| crystal | space group | theory | result |
|---|---|---|---|
| HgCd2Te3 | Cmc21, no. 36 | r2SCAN+rVV10 | unit-cell volume (Z = 4) 832.1 Å³ |
| WNi3 | I4/mmm, no. 139 | r2SCAN | unit-cell volume 92.70 Å³; number of atoms in the cell 8; volume per atom 11.59 Å³ |
| PdNi2InSb | P3m1, no. 156 | PBEsol | unit-cell volume 80.48 Å³; number of atoms in the cell 5 |
| Zn2Mo3O8 | P63mc, no. 186 | LAK | unit-cell volume 293.8 Å³; number of atoms in the cell 26; volume per atom 11.30 Å³ |
| NiFe2 | Fm-3m, no. 225 | PBE | unit-cell volume 165.3 Å³; number of formula units Z 4; volume per atom 13.78 Å³ |
| gallium antimonide (GaSb) | - | r2SCAN+rVV10 | unit-cell volume (Z = 4) 227.8 Å³; volume per atom 28.48 Å³ |
| ZrNi2Si2 | I4/mmm, no. 139 | r2SCAN+rVV10 | unit-cell volume 134.7 Å³; number of formula units Z 2; volume per atom 13.47 Å³ |
| V3Se7 | C2/m, no. 12 | PBE | unit-cell volume (Z = 4) 904.4 Å³ |
| Ni3PdPtCu3 | P4mm | LDA | unit-cell volume (Z = 1) 92.40 Å³ |
| SbNbO4 | Pnna, no. 52 | r2SCAN | unit-cell volume (24 atoms) 331.6 Å³ |
| Li3In17N18 | Pm | r2SCAN | unit-cell volume (76 atoms) 1125 Å³; volume per atom 14.80 Å³ |
| Fe3PdAs8 | P2/m, no. 10 | r2SCAN | unit-cell volume (12 atoms) 193.2 Å³ |
| Zr2PdCu3In2 | P-4m2, no. 115 | r2SCAN | unit-cell volume 133.6 Å³; number of atoms in the cell 8; volume per atom 16.70 Å³ |
| CoAl3 | Pm-3m, no. 221 | EAM (force field) | unit-cell volume 57.50 Å³; number of atoms in the cell 4; volume per atom 14.38 Å³ |
| Zn8Ga4NbSb3N16 | P1, no. 1 | HSEsol | unit-cell volume 387.8 Å³; number of formula units Z 1 |
| PdBi | P63/mmc, no. 194 | r2SCAN | unit-cell volume (Z = 2) 90.52 Å³ |